Crystal & Symmetry & Case & Method & Remark & Result \\
\hline
CaSr4Te5 & #139 & positive charge carriers (holes) & HSE06+SOC & - & thermoelectric power (TEP) at 600 K with doping of 1e+18 per cubic centimetre 544 μV K⁻¹; thermoelectric power (TEP) at 600 K with doping of 1e+19 per cubic centimetre 347 μV K⁻¹; thermoelectric power (TEP) at 600 K with doping of 1e+20 per cubic centimetre 162 μV K⁻¹; thermoelectric power (TEP) at 600 K with doping of 1e+21 per cubic centimetre 50 μV K⁻¹ \\
InTlS2 & #166 & conduction electrons & HSE06+SOC & - & thermoelectric power (TEP) at 600 K with doping of 1e+18 per cubic centimetre -591 μV K⁻¹; thermoelectric power (TEP) at 600 K with doping of 1e+19 per cubic centimetre -394 μV K⁻¹; thermoelectric power (TEP) at 600 K with doping of 1e+20 per cubic centimetre -204 μV K⁻¹; thermoelectric power (TEP) at 600 K with doping of 1e+21 per cubic centimetre -61 μV K⁻¹ \\
MgO & #225 & positive charge carriers (holes) & r²SCAN+SOC & - & thermoelectric power (TEP) at 600 K with doping of 1e+18 per cubic centimetre 797 μV K⁻¹; thermoelectric power (TEP) at 600 K with doping of 1e+19 per cubic centimetre 599 μV K⁻¹; thermoelectric power (TEP) at 600 K with doping of 1e+20 per cubic centimetre 402 μV K⁻¹; thermoelectric power (TEP) at 600 K with doping of 1e+21 per cubic centimetre 213 μV K⁻¹ \\
Zn2MgSe3 & #9 & conduction electrons & r²SCAN+SOC & - & thermoelectric power (TEP) at 600 K with doping of 1e+18 per cubic centimetre -352 μV K⁻¹; thermoelectric power (TEP) at 600 K with doping of 1e+19 per cubic centimetre -168 μV K⁻¹; thermoelectric power (TEP) at 600 K with doping of 1e+20 per cubic centimetre -52 μV K⁻¹ \\
La2Si3O9 & #176 & positive charge carriers (holes) & HSE06+SOC & - & thermoelectric power (TEP) at 600 K with doping of 1e+18 per cubic centimetre 761 μV K⁻¹; thermoelectric power (TEP) at 600 K with doping of 1e+19 per cubic centimetre 562 μV K⁻¹; thermoelectric power (TEP) at 600 K with doping of 1e+20 per cubic centimetre 364 μV K⁻¹; thermoelectric power (TEP) at 600 K with doping of 1e+21 per cubic centimetre 166 μV K⁻¹ \\
InNa3Cl6 & #163 & conduction electrons & r²SCAN+SOC & - & thermoelectric power (TEP) at 600 K with doping of 1e+18 per cubic centimetre -551 μV K⁻¹; thermoelectric power (TEP) at 600 K with doping of 1e+19 per cubic centimetre -354 μV K⁻¹; thermoelectric power (TEP) at 600 K with doping of 1e+20 per cubic centimetre -166 μV K⁻¹ \\
InCuPt2 & #123 & conduction electrons & r²SCAN+SOC & The undoped crystal's own electrons and holes change the coefficient by 10 μV/K or more up to 10²¹ per cm³ at 300 K, up to 10²¹ at 600 K and up to 10²¹ at 900 K, and the second set's often at heavier doping and lower temperature too. Those values, of which some even have their sign reversed, hang on the overlap, and on giving electrons and holes the same relaxation time & thermoelectric power (TEP) at 600 K with doping of 1e+18 per cubic centimetre 1 μV K⁻¹; thermoelectric power (TEP) at 600 K with doping of 1e+19 per cubic centimetre 1 μV K⁻¹; thermoelectric power (TEP) at 600 K with doping of 1e+20 per cubic centimetre 1 μV K⁻¹; thermoelectric power (TEP) at 600 K with doping of 1e+21 per cubic centimetre 1 μV K⁻¹ \\
CdCu2GeTe3S & #8 & conduction electrons & HSE06+SOC & - & thermoelectric power (TEP) at 600 K with doping of 1e+18 per cubic centimetre -435 μV K⁻¹; thermoelectric power (TEP) at 600 K with doping of 1e+19 per cubic centimetre -247 μV K⁻¹; thermoelectric power (TEP) at 600 K with doping of 1e+20 per cubic centimetre -104 μV K⁻¹ \\
NaZn2HP2O8 & #2 & positive charge carriers (holes) & HSE06+SOC & The holes are so heavy that they may hop rather than move in bands, which the calculation assumes & thermoelectric power (TEP) at 600 K with doping of 1e+18 per cubic centimetre 801 μV K⁻¹; thermoelectric power (TEP) at 600 K with doping of 1e+19 per cubic centimetre 603 μV K⁻¹; thermoelectric power (TEP) at 600 K with doping of 1e+20 per cubic centimetre 404 μV K⁻¹; thermoelectric power (TEP) at 600 K with doping of 1e+21 per cubic centimetre 206 μV K⁻¹ \\
PdHg2Rb2Br8 & #12 & positive charge carriers (holes) & r²SCAN+SOC & The undoped crystal's own electrons and holes change the coefficient by 10 μV/K or more up to 10¹⁸ per cm³ at 900 K, and the second set's often at heavier doping and lower temperature too. Those values hang on the gap, and on giving electrons and holes the same relaxation time. r2SCAN usually makes a gap too narrow; The holes are so heavy that they may hop rather than move in bands, which the calculation assumes & thermoelectric power (TEP) at 600 K with doping of 1e+18 per cubic centimetre 734 μV K⁻¹; thermoelectric power (TEP) at 600 K with doping of 1e+19 per cubic centimetre 536 μV K⁻¹; thermoelectric power (TEP) at 600 K with doping of 1e+20 per cubic centimetre 336 μV K⁻¹; thermoelectric power (TEP) at 600 K with doping of 1e+21 per cubic centimetre 129 μV K⁻¹ \\
Pt2Tl2O7 & #227 & conduction electrons & r²SCAN+SOC & The undoped crystal's own electrons and holes change the coefficient by 10 μV/K or more up to 10¹⁸ per cm³ at 900 K, and the second set's often at heavier doping and lower temperature too. Those values hang on the gap, and on giving electrons and holes the same relaxation time. r2SCAN usually makes a gap too narrow. HSE06 gives these bands a gap of 1.70 eV & thermoelectric power (TEP) at 600 K with doping of 1e+18 per cubic centimetre -496 μV K⁻¹; thermoelectric power (TEP) at 600 K with doping of 1e+19 per cubic centimetre -300 μV K⁻¹; thermoelectric power (TEP) at 600 K with doping of 1e+20 per cubic centimetre -128 μV K⁻¹ \\
Zn2CdMgO4 & #121 & conduction electrons & HSE06+SOC & - & thermoelectric power (TEP) at 600 K with doping of 1e+18 per cubic centimetre -417 μV K⁻¹; thermoelectric power (TEP) at 600 K with doping of 1e+19 per cubic centimetre -226 μV K⁻¹; thermoelectric power (TEP) at 600 K with doping of 1e+20 per cubic centimetre -78 μV K⁻¹ \\
CuK5Sb2 & #166 & positive charge carriers (holes) & r²SCAN+SOC & The undoped crystal's own electrons and holes change the coefficient by 10 μV/K or more up to 10¹⁸ per cm³ at 900 K, and the second set's often at heavier doping and lower temperature too. Those values hang on the gap, and on giving electrons and holes the same relaxation time. r2SCAN usually makes a gap too narrow. HSE06 gives these bands a gap of 1.34 eV & thermoelectric power (TEP) at 600 K with doping of 1e+18 per cubic centimetre 687 μV K⁻¹; thermoelectric power (TEP) at 600 K with doping of 1e+19 per cubic centimetre 490 μV K⁻¹; thermoelectric power (TEP) at 600 K with doping of 1e+20 per cubic centimetre 300 μV K⁻¹; thermoelectric power (TEP) at 600 K with doping of 1e+21 per cubic centimetre 144 μV K⁻¹ \\
Bi4Te3S3 & #160 & conduction electrons & r²SCAN+SOC & The undoped crystal's own electrons and holes change the coefficient by 10 μV/K or more up to 10¹⁹ per cm³ at 300 K, up to 10²⁰ at 600 K and up to 10²⁰ at 900 K, and the second set's often at heavier doping and lower temperature too. Those values, of which some even have their sign reversed, hang on the gap, and on giving electrons and holes the same relaxation time. r2SCAN usually makes a gap too narrow. HSE06 gives these bands a gap of 0.03 eV & thermoelectric power (TEP) at 600 K with doping of 1e+20 per cubic centimetre -83 μV K⁻¹ \\
PbZrO3 & Pbam & holes & HSE06+SOC & - & thermoelectric power (TEP) at 600 K with doping of 1e+18 per cubic centimetre 640 μV K⁻¹; thermoelectric power (TEP) at 600 K with doping of 1e+19 per cubic centimetre 442 μV K⁻¹; thermoelectric power (TEP) at 600 K with doping of 1e+20 per cubic centimetre 250 μV K⁻¹; thermoelectric power (TEP) at 600 K with doping of 1e+21 per cubic centimetre 82 μV K⁻¹ \\
SnCd2SiP4 & #82 & conduction electrons & HSE06+SOC & - & thermoelectric power (TEP) at 600 K with doping of 1e+18 per cubic centimetre -408 μV K⁻¹; thermoelectric power (TEP) at 600 K with doping of 1e+19 per cubic centimetre -240 μV K⁻¹; thermoelectric power (TEP) at 600 K with doping of 1e+20 per cubic centimetre -152 μV K⁻¹; thermoelectric power (TEP) at 600 K with doping of 1e+21 per cubic centimetre -82 μV K⁻¹ \\